{"formula": "Fm-3m Rh(110) on F-43m HoAuSn(110)", "xc": "r2SCAN+rVV10 with HSE06 band edges", "remark": "this method failed a lab check: a barrier's change between two metals on one substrate; 4f levels left out", "Schottky barrier to the conduction band [eV]": 0.16, "Schottky barrier to the valence band [eV]": -0.12}
{"formula": "amorphous Zn0.6Sn0.4O1.4 on GaN", "xc": "r2SCAN with hybrid band edges", "remark": "a learned potential made the glass; this method failed a lab check: barrier for electrons", "conduction band discontinuity (barrier for electrons) [eV]": -0.985}
{"formula": "interfacial hydrogen interstitial in the ZrB2(0001)/GaN(0001) contact", "case": "areal density 2.85 × 10¹⁴ cm⁻²", "xc": "r2SCAN", "remark": "the cell has a built-in field; a lone dopant may differ; an idealized interface; this method failed its lab check on Si and Ge", "n-type Schottky barrier height [eV]": 0.87, "hole Schottky barrier height [eV]": 1.48}
{"formula": "ScRu on 6H-SiC(0001)", "xc": "r2SCAN with HSE06 band edges", "remark": "this method failed its lab check", "Schottky barrier to the conduction band [eV]": 0.93, "Schottky barrier to the valence band [eV]": 1.98}
{"formula": "Pt2Si3(0001) [P6_3/mmc]/Lu2O3(110) [Ia-3]", "xc": "r2SCAN+rVV10 with HSE06 band edges", "remark": "this method failed a lab check: a barrier's change between two metals on one substrate", "Schottky barrier to the conduction band [eV]": 1.84, "Schottky barrier to the valence band [eV]": 3.88}
{"formula": "Im-3m Nb(110) on R-3m B6As(10-11), fit 3", "xc": "r2SCAN+rVV10 with HSE06 band edges", "remark": "this method failed a lab check: a barrier's change between two metals on one substrate", "Schottky barrier to the conduction band [eV]": 1.48, "Schottky barrier to the valence band [eV]": 1.91}
{"formula": "interface between Tl(0001) and Si3N4(10−10) (β-silicon nitride structure)", "xc": "r2SCAN+rVV10 with HSE06 band edges", "Schottky barrier to the conduction band [eV]": 3.73}
{"formula": "RhTe(10-11) [P6_3/mmc]/SrZnO2(100) [Pnma], lattice match 2", "xc": "r2SCAN+rVV10 with HSE06 band edges", "remark": "this method failed a lab check: a barrier's change between two metals on one substrate", "Schottky barrier to the conduction band [eV]": 2.63, "Schottky barrier to the valence band [eV]": 1.22}
{"formula": "interface between Pt(111) and LaPO4(001) (monazite structure)", "xc": "r2SCAN+rVV10 with HSE06 band edges", "Schottky barrier to the conduction band [eV]": 4.21}
{"formula": "Ti(0001) [P6_3/mmc]/B6P(0001) [R-3m]", "xc": "r2SCAN+rVV10 with HSE06 band edges", "remark": "this method failed a lab check: a barrier's change between two metals on one substrate", "Schottky barrier to the conduction band [eV]": 1.02, "Schottky barrier to the valence band [eV]": 2.18}
{"formula": "Re(0001) on TiO2(101) (anatase structure)", "xc": "r2SCAN+rVV10 with HSE06 band edges", "Schottky barrier to the conduction band [eV]": 0.23}
{"formula": "Rh(111) on KCl(001) (rock salt structure)", "xc": "r2SCAN+rVV10 with HSE06 band edges", "Schottky barrier to the conduction band [eV]": 2.86}
{"formula": "Hf5Si3/Ge(111) interface", "xc": "r2SCAN with HSE06 band edges", "Schottky barrier to the conduction band [eV]": 0.445, "Schottky barrier to the valence band [eV]": 0.207}
{"formula": "interface between Pt(001) and SnO2(110) (rutile structure)", "xc": "r2SCAN+rVV10 with HSE06 band edges", "Schottky barrier to the conduction band [eV]": 0.231}
{"formula": "TiSi2(021) [Cmcm]/Dy2O3(110) [Ia-3]", "xc": "r2SCAN+rVV10 with HSE06 band edges", "remark": "this method failed a lab check: a barrier's change between two metals on one substrate; 4f levels left out", "Schottky barrier to the conduction band [eV]": 1.39, "Schottky barrier to the valence band [eV]": 4.10}
{"formula": "YGe3(010) [Cmcm]/BN(100) [F-43m]", "xc": "r2SCAN+rVV10 with HSE06 band edges", "remark": "this method failed a lab check: a barrier's change between two metals on one substrate", "Schottky barrier to the conduction band [eV]": 2.08, "Schottky barrier to the valence band [eV]": 3.71}
{"formula": "Zr(0001) on Si2N2O(010) (sinoite structure)", "xc": "r2SCAN+rVV10 with HSE06 band edges", "Schottky barrier to the conduction band [eV]": 3.20}
{"formula": "NiSi on Si(110), with segregated H", "xc": "r2SCAN with HSE06 band edges", "remark": "this method failed its lab check", "Schottky barrier to the conduction band [eV]": 0.53, "Schottky barrier to the valence band [eV]": 0.59}
{"formula": "interface between Au(001) and TeO2(101) (paratellurite structure)", "xc": "r2SCAN+rVV10 with HSE06 band edges", "Schottky barrier to the conduction band [eV]": 1.68}
{"formula": "Au(111) [Fm-3m]/Mg3P2O8(011) [P2_1/c]", "xc": "r2SCAN+rVV10 with HSE06 band edges", "remark": "this method failed a lab check: a barrier's change between two metals on one substrate", "Schottky barrier to the conduction band [eV]": 3.58, "Schottky barrier to the valence band [eV]": 3.66}
{"formula": "Ni2Si/Si(110) interface, with Ga segregation", "xc": "r2SCAN with HSE06 band edges", "remark": "this method failed its lab check", "Schottky barrier to the conduction band [eV]": 0.45, "Schottky barrier to the valence band [eV]": 0.67}
{"formula": "Ti2AlN(0001) [P6_3/mmc]/ZnAs2(010) [P2_1/c]", "xc": "r2SCAN+rVV10 with HSE06 band edges", "remark": "this method failed a lab check: a barrier's change between two metals on one substrate", "Schottky barrier to the conduction band [eV]": 0.467, "Schottky barrier to the valence band [eV]": 0.413}
{"formula": "YPd3(111) [Pm-3m]/MoS2(0001) [R3m]", "xc": "r2SCAN+rVV10 with HSE06 band edges", "remark": "this method failed a lab check: a barrier's change between two metals on one substrate", "Schottky barrier to the conduction band [eV]": 0.47, "Schottky barrier to the valence band [eV]": 0.94}
{"formula": "SrGe on Si(001)", "xc": "r2SCAN with HSE06 band edges", "Schottky barrier to the conduction band [eV]": 0.29, "Schottky barrier to the valence band [eV]": 0.83}
{"formula": "Mo(100) [Im-3m]/MgO(100) [Fm-3m], lattice match 2", "xc": "r2SCAN+rVV10 with HSE06 band edges", "remark": "this method failed a lab check: a barrier's change between two metals on one substrate", "Schottky barrier to the conduction band [eV]": 1.81, "Schottky barrier to the valence band [eV]": 4.88}
{"formula": "Ta2AlC/O-terminated diamond(100) interface", "xc": "r2SCAN with HSE06 band edges", "remark": "this method failed its lab check", "Schottky barrier to the conduction band [eV]": 2.86, "Schottky barrier to the valence band [eV]": 2.44}
{"formula": "Ac(100) [Fm-3m]/Ga2AsP(001) [P-4m2] [zincblende (100)], lattice match 3", "xc": "r2SCAN+rVV10 with HSE06 band edges", "remark": "this method failed a lab check: a barrier's change between two metals on one substrate", "Schottky barrier to the conduction band [eV]": 1.15, "Schottky barrier to the valence band [eV]": 0.605}
{"formula": "interface between Fe(110) and WO3(−101) (monoclinic tungsten trioxide structure)", "xc": "r2SCAN+rVV10 with HSE06 band edges", "Schottky barrier to the conduction band [eV]": 0.00}
{"formula": "RhPb2/GaN(0001) interface", "xc": "r2SCAN with HSE06 band edges", "remark": "this method failed its lab check", "Schottky barrier to the conduction band [eV]": 0.51, "Schottky barrier to the valence band [eV]": 2.64}
{"formula": "amorphous P0.8In0.2O2.3 on GaN", "xc": "r2SCAN with hybrid band edges", "remark": "a learned potential made the glass; this method failed a lab check: barrier for electrons", "conduction band discontinuity (barrier for electrons) [eV]": 3.45}
{"formula": "CoGa3/O-terminated diamond(110) interface", "xc": "r2SCAN with HSE06 band edges", "remark": "this method failed its lab check", "Schottky barrier to the conduction band [eV]": 3.48, "Schottky barrier to the valence band [eV]": 1.82}
{"formula": "amorphous Zn0.9Si0.1O1.1 on 4H-SiC", "xc": "r2SCAN with hybrid band edges", "remark": "a learned potential made the glass; this method failed a lab check: barrier for electrons", "conduction band discontinuity (barrier for electrons) [eV]": -1.392}